Computed values

Task: estimate the r²SCAN with HSE06 band edges result for HfC on AlGaN2(10-10) (remark: this method failed its lab check).
Answer: n-type Schottky barrier height 1.62 eV and p-type Schottky barrier height 2.57 eV

Task: estimate the r²SCAN+rVV10 with HSE06 band edges result for a tetragonal Zr2Ni(101) contact on tetragonal Sr2ZnN2(110) (remark: this method failed a lab check: a barrier's change between two metals on one substrate).
Answer: n-type Schottky barrier height 0.0841 eV and p-type Schottky barrier height 1.54 eV

Q: What does r²SCAN+rVV10 with HSE06 band edges give for a cubic ZrRh3(100) contact on orthorhombic PdS2(001) (remark: this method failed a lab check: a barrier's change between two metals on one substrate)?
A: The n-type Schottky barrier height is 0.47 eV and the p-type Schottky barrier height is 0.44 eV.

Task: estimate the r²SCAN+rVV10 with HSE06 band edges result for Fm-3m Au(111) on P4/nmm NaMgAs(001), fit 2 (remark: this method failed a lab check: a barrier's change between two metals on one substrate).
Answer: n-type Schottky barrier height 1.13 eV and p-type Schottky barrier height 0.625 eV

Q: What does r²SCAN+rVV10 with HSE06 band edges give for P4/mbm V3B2(110) on R-3m RbNdS2(10-14) (remark: this method failed a lab check: a barrier's change between two metals on one substrate; 4f levels left out)?
A: The n-type Schottky barrier height is 0.19 eV and the p-type Schottky barrier height is 2.89 eV.

Q: What does HSE give for CoSi2(110)/Si(110) interface with B substituted for Si (sheet concentration of 1.59×10¹⁴ atoms/cm²) (remark: another sort of site lies lower; an idealized interface; the same calculation in r2SCAN failed its lab check)?
A: The n-type Schottky barrier height is 0.99 eV and the Schottky barrier height to p-type material, φ_Bp is 0.16 eV.

Task: estimate the r²SCAN with HSE06 band edges result for an ErSi contact to SiGe(001) (remark: this method failed a lab check: a barrier's change between two contacts on one III–V crystal; this method failed a lab check: a barrier's change between two nitrides or other such compounds on Si or Ge; 4f levels left out).
Answer: n-type Schottky barrier height 0.589 eV and p-type Schottky barrier height 0.445 eV

Q: What does r²SCAN+rVV10 with HSE06 band edges give for a tetragonal Co2B(211) contact on hexagonal WS2(0001) (remark: this method failed a lab check: a barrier's change between two metals on one substrate)?
A: The n-type Schottky barrier height is 0.61 eV and the p-type Schottky barrier height is 0.89 eV.